DFT results

formula; symmetry; functional; result
NbVB; P3m1; GGA-PBE; "electronic DOS in a window of about ±0.2 eV centered on the Fermi energy 0.808 states/eV per atom; mean Fermi speed 3.091 10⁵ m/s"
Rb₂HfP₂; Ibam; r²SCAN; volume per atom 34.2 Å³ per atom